hybrid DFT (HSE06) predicts that Au1 Cl2 K1 (R-3m, #166) has a computed minimum vertical gap between the valence and conduction bands of 5.27 eV, a computed band gap in the presence of spin-orbit coupling of 4.71 eV and a computed minimum direct band gap with spin-orbit coupling of 4.97 eV.
hybrid DFT (HSE06) gives Al5 Au1 S8 (F-43m, #216) a computed minimum vertical gap between the valence and conduction bands of 2.14 eV, a computed band gap in the presence of spin-orbit coupling of 2.02 eV and a computed minimum direct band gap with spin-orbit coupling of 2.11 eV.
hybrid DFT (HSE06) gives Bi1 O4 Zr1 (P-1, #2) a computed minimum vertical gap between the valence and conduction bands of 2.26 eV, a computed band gap in the presence of spin-orbit coupling of 2.26 eV and a computed minimum direct band gap with spin-orbit coupling of 2.26 eV.
hybrid DFT (HSE06) gives MnC6N2H4Br2 (P21, #4) a computed minimum vertical gap between the valence and conduction bands of 2.74 eV.
hybrid DFT (HSE06) gives C8H8F4I2N2 (P21/c, #14) a computed minimum vertical gap between the valence and conduction bands of 4.90 eV, a computed band gap in the presence of spin-orbit coupling of 4.66 eV and a computed minimum direct band gap with spin-orbit coupling of 4.67 eV.
r2SCAN+rVV10 predicts that C10H13ClN4O (Cc, #9) has a computed minimum vertical gap between the valence and conduction bands of 3.24 eV.
hybrid DFT (HSE06) gives Cl5 K2 O1 Tc1 (Pnma, #62) a computed minimum vertical gap between the valence and conduction bands of 2.29 eV and a computed band gap in the presence of spin-orbit coupling of 2.29 eV.
hybrid DFT (HSE06) gives K1 Na3 Np2 S6 (C2/m, #12) a computed minimum vertical gap between the valence and conduction bands of 2.23 eV.